crystal & space group & method & Fermi-level DOS including spin-orbit effects [per eV per atom] \\
\hline
tetragonal Ni$_{15}$PdSb$_{4}$ & P4/mmm & DFT-r2SCAN & 0.71 \\
PtSnTe4 & P2/m & r²SCAN+rVV10 & 0.25 \\